Task: estimate the vdW-DF-C09 result for TaV$_5$Se$_4$ in Cmmm, orthorhombic (remark: doubtful: it includes the strain energy of another functional's geometry).
Answer: enthalpy of mixing ΔH$_{mix}$ from the I4/mmm end members Ta$_3$Se$_2$ and V$_3$Se$_2$ 14.12 meV per atom